Calculated properties

r2SCAN gives tetragonal scheelite BiO4V(001) (8.7 Å thin film) a VBM depth below vacuum of 7.43 eV. PBEsol predicts that a (0001)-oriented slab of N4Si3 (ca. 7 Å thick, outermost nitrogen exchanged for antimony) has a VBM depth below vacuum of 5.26 eV.